Calculated properties

Q: What does rVV10 give for LiMn3S4F2 [P-3m1] (uniaxial [11-20] strain of -1%)?
A: The lowest q = 0 optical phonon frequency ν_opt (minus sign if imaginary) is 29.22 cm^-1.

Task: estimate the vdW-DF result for Sr2AgMg [Amm2].
Answer: lowest q = 0 optical phonon frequency ν_opt (minus sign if imaginary) 67.08 cm^-1

Task: estimate the DFT-r2SCAN result for AlBiO3 [C2/m] (-1% equibiaxial strain in (001)).
Answer: lowest q = 0 optical phonon frequency ν_opt (minus sign if imaginary) 74.28 cm^-1

Q: What does DFT-PBEsol give for Be3ZnSe4 [P-43m] (2.5 GPa)?
A: The lowest q = 0 optical phonon frequency ν_opt (minus sign if imaginary) is 98.58 cm^-1.

Q: What does MACE-MPA-0 (machine-learned potential) give for WPtAu [I4mm]?
A: The lowest q = 0 optical phonon frequency ν_opt (minus sign if imaginary) is 70.28 cm^-1.

Task: estimate the MACE-MPA-0 (machine-learned potential) result for In2CO [I-42d].
Answer: lowest q = 0 optical phonon frequency ν_opt (minus sign if imaginary) 88.31 cm^-1

Task: estimate the DFT-r2SCAN result for strontium hafnate [R-3] (+2% equibiaxial strain in (0001)).
Answer: lowest q = 0 optical phonon frequency ν_opt (minus sign if imaginary) 113.4 cm^-1, ⟨ε∞⟩ 3.642, zero-frequency electronic refractive index (directional average) 1.908 and extraordinary minus ordinary refractive index -0.110

Q: What does DFT-PBEsol give for Mg2PN3 [Cmc21] (+1% equibiaxial strain in (100))?
A: The lowest q = 0 optical phonon frequency ν_opt (minus sign if imaginary) is 225.9 cm^-1, the average lattice thermal conductivity at room temperature is 24.80 W m-1 K-1 and the lattice thermal conductivity (κxx + κyy + κzz)/3 at room temperature with one isotope per element is 25.40 W m-1 K-1.

Q: What does DFT-PBEsol give for B2NP [P-4m2] (+1.5% equibiaxial strain in (110))?
A: The lowest q = 0 optical phonon frequency ν_opt (minus sign if imaginary) is 252.4 cm^-1.

Task: estimate the SevenNet-0 (machine-learned potential) result for Ta3W2Ru [P4/mmm].
Answer: lowest q = 0 optical phonon frequency ν_opt (minus sign if imaginary) 25.27 cm^-1

Task: estimate the r2SCAN+D3(BJ) result for SnPtS2Se2 [P-3m1] (-2% biaxial strain in the (0001) plane).
Answer: lowest q = 0 optical phonon frequency ν_opt (minus sign if imaginary) 23.32 cm^-1

Task: estimate the DFT-r2SCAN result for ScGeIO6 [P312] (remark: doubtful: two programs disagree under PBEsol).
Answer: lowest q = 0 optical phonon frequency ν_opt (minus sign if imaginary) -103.3 cm^-1

Task: estimate the DFT-HSE06 result for zirconium germanate [I41/a] (+0.8% equibiaxial strain in (100)).
Answer: lowest q = 0 optical phonon frequency ν_opt (minus sign if imaginary) 169.4 cm^-1

Task: estimate the DFT-HSE06 result for C15 TaV2.
Answer: lowest q = 0 optical phonon frequency ν_opt (minus sign if imaginary) 19.21 cm^-1

Q: What does DFT-HSE06 give for K5H4Cl [Immm] (on the lattice of Rb5H4Cl)?
A: The lowest q = 0 optical phonon frequency ν_opt (minus sign if imaginary) is 25.12 cm^-1.

Q: What does DFT-PBEsol give for Cs2La2SSe3 [P3m1] ((0001) biaxial strain, ε∥ = +1.5%, ε⊥ = 0)?
A: The lowest q = 0 optical phonon frequency ν_opt (minus sign if imaginary) is 30.04 cm^-1, the ⟨ε∞⟩ is 5.274, the zero-frequency electronic refractive index (directional average) is 2.297 and the extraordinary minus ordinary refractive index is -0.217.

Q: What does PET-OMat-S (machine-learned potential) give for Ni2SnSb [P-6m2]?
A: The lowest q = 0 optical phonon frequency ν_opt (minus sign if imaginary) is 130.2 cm^-1.

Q: What does r2SCAN+D3(BJ) give for LiTaF6 [C2/m]?
A: The lowest q = 0 optical phonon frequency ν_opt (minus sign if imaginary) is -36.15 cm^-1, the ⟨ε∞⟩ is 2.096 and the zero-frequency electronic refractive index (directional average) is 1.448.

Q: What does DFT-r2SCAN give for Ag2HgGeS4 [I-42m] (-3% equibiaxial strain in (001))?
A: The lowest q = 0 optical phonon frequency ν_opt (minus sign if imaginary) is 20.68 cm^-1.

Q: What does DFT-r2SCAN give for KInC2O6 [R-3] (+1.6% equibiaxial strain in (0001))?
A: The lowest q = 0 optical phonon frequency ν_opt (minus sign if imaginary) is 110.8 cm^-1, the ⟨ε∞⟩ is 2.622, the zero-frequency electronic refractive index (directional average) is 1.619 and the extraordinary minus ordinary refractive index is -0.231.

Q: What does DFT-PBEsol give for BaSrAsI [R3m] (-1.6% biaxial strain in the (11-20) plane)?
A: The lowest q = 0 optical phonon frequency ν_opt (minus sign if imaginary) is 59.96 cm^-1.

Task: estimate the MACE-MPA-0 (machine-learned potential) result for Ga7P3As3Sb [R3m] (uniaxial [0001] strain of +1.2%).
Answer: lowest q = 0 optical phonon frequency ν_opt (minus sign if imaginary) 32.64 cm^-1

Q: What does DFT-r2SCAN give for RbSrCO3F [P-6m2] ((10-10) biaxial strain, ε∥ = +2%, ε⊥ = 0)?
A: The lowest q = 0 optical phonon frequency ν_opt (minus sign if imaginary) is 78.65 cm^-1, the ⟨ε∞⟩ is 2.273 and the zero-frequency electronic refractive index (directional average) is 1.508.

Task: estimate the PET-OMat-S (machine-learned potential) result for Y3PdZn2 [P4/mmm].
Answer: lowest q = 0 optical phonon frequency ν_opt (minus sign if imaginary) 66.33 cm^-1